1. Nb4AlC3 in #194: PBEsol net moment 0.00 μB/formula unit
2. NiMnF8 in Imm2: r²SCAN+rVV10 net moment 0.00 μB/formula unit
3. Mn3Ga in #223: PBEsol (remark: not the ground state; doubtful) net moment 1.04 μB/formula unit
4. HgAl2PoTe3 in #8: r²SCAN+rVV10 net moment 0.00 μB/formula unit
5. dibarium nitride in #166: r²SCAN+rVV10 net moment 0.00 μB/formula unit
6. NaFe2S4 in P2/m: PBE (remark: another spin order may be lower) net moment 3.00 μB/formula unit
7. Co3C2 in #194: r²SCAN (remark: the magnetic order is undecided) net moment 0.00 μB/formula unit
8. CaBiSc2O6 in #146: r²SCAN net moment 0.00 μB/formula unit
9. monoclinic TiO in C2/m: PBE net moment 0.00 μB/formula unit
10. GdPdGe in #189: LDA+U (remark: another spin order may be lower) net moment 7.13 μB/formula unit
11. CsCo4S4I in #65: r²SCAN (remark: the magnetic order is undecided) net moment 2.36 μB/formula unit
12. TiCu3Al2 in #123: HSE06 (remark: another spin order may be lower) net moment 0.92 μB/formula unit
13. Ta2MoTe2 in #139: r²SCAN+rVV10 net moment 0.00 μB/formula unit
14. Ba2HgTeO6 in C2/m: r²SCAN net moment 0.00 μB/formula unit
15. Cd2AuInTe4 in #121: r²SCAN+rVV10 net moment 0.00 μB/formula unit
16. Ti4Nb4Mo4CoCu3 in #215: AM05 (remark: another spin order may be lower) net moment 0.79 μB/formula unit
17. InHfF5 in Cmcm: HSEsol net moment 0.00 μB/formula unit
18. LaPd7B2 in #187: r²SCAN net moment 0.00 μB/formula unit
19. Cs3AuSi4 in Pmmn: r²SCAN net moment 0.00 μB/formula unit
20. LiCu2Al4 in #166: r²SCAN net moment 0.00 μB/formula unit
21. AgCuAl2S4 in #121: r²SCAN+rVV10 net moment 0.00 μB/formula unit
22. Fe3Al4 in #139: r²SCAN+SOC net moment 5.80 μB/formula unit
23. InTeSe in P21/c: r²SCAN+rVV10 net moment 0.00 μB/formula unit
24. TiCuAgF8 in P3m1: r²SCAN (remark: another spin order may be lower) net moment 1.00 μB/formula unit